DFT results

Pb$_{2}$Ti$_{3}$O$_{8}$ (P$\bar{1}$), $\mathrm{Sb_{Pb}}$, substituted fraction x = 1/4 | PET-OMat-S (machine-learned potential) | substitution energy: 0.7 eV
Fe$_{6}$OF$_{11}$ (Cm) | r2SCAN+U and HSE06 | elastic constant (C11): 175 GPa | elastic constant (C12): 67.0 GPa | elastic constant (C13): 110 GPa | elastic constant (C22): 195 GPa | elastic constant (C23): 64.8 GPa | elastic constant (C33): 179 GPa